At the DFT (r2SCAN) level, MgPt2Al9 (I41/amd) shows a V_zz at the Mg nucleus of -0.57 ×10²¹ V/m², a Mg-site field-gradient asymmetry parameter of 0.00, a magnitude of C_Q(Mg) of 2.75 MHz and a frequency of the uppermost Mg NQR line of 0.826 MHz.
According to DFT (r2SCAN), Hf2NiSrN4 (Cmcm, no. 63) has a V_zz at the Sr nucleus of -5.05 ×10²¹ V/m², a Sr-site field-gradient asymmetry parameter of 0.24, a magnitude of C_Q(Sr) of 37.3 MHz, a frequency of the uppermost Sr NQR line of 6.18 MHz, a V_zz at the Ni nucleus of -4.46 ×10²¹ V/m² and a Ni-site field-gradient asymmetry parameter of 0.10.